First-principles data

Calculations on Mg2Na3Te6U (C2/m) with r2SCAN+rVV10 yield a calculated band-gap energy of 0.87 eV.

With r2SCAN+U, we obtain for columbite cobalt niobate a bulk modulus B$_0$ of 161 GPa.